At the r2SCAN+rVV10 level, the 121Sb Mössbauer spectrum of Ba2La4Sb3O2 in I4/mmm shows a mean isomer shift δ with respect to InSb of 1.43 mm/s.